First-principles data

C2NbTh (space group R-3m) / r²SCAN / total spin moment 0.00 μB/formula unit
BaBi5Cu5O10Pb4Se5 (space group P4/n) / r2SCAN+rVV10 / total spin moment 0.00 μB/formula unit
B6CrLiNb (space group P63/mmc) / r²SCAN / total spin moment 0.00 μB/formula unit
Co2MnNi (space group P3m1) / PBEsol (remark: another spin order may be lower) / total spin moment 2.43 μB/formula unit
LiNaPt2 (space group Imm2) / r²SCAN / total spin moment 0.00 μB/formula unit
AcPaO4 (space group R-3m) / r²SCAN / total spin moment 0.00 μB/formula unit
C2CuN2Se2 (space group C2/m) / LDA / total spin moment 0.47 μB/formula unit
PaVO5 (space group C2/c) / r2SCAN+U / total spin moment 0.00 μB/formula unit
H3NaSi (space group Cm) / r²SCAN / total spin moment 0.00 μB/formula unit
Cd2PbAs2 (space group P-3m1) / r2SCAN+rVV10 / total spin moment 0.00 μB/formula unit
FInO (space group Fddd) / r²SCAN / total spin moment 0.00 μB/formula unit
Cl2H4Li2Si (space group P3) / r2SCAN+rVV10 / total spin moment 0.00 μB/formula unit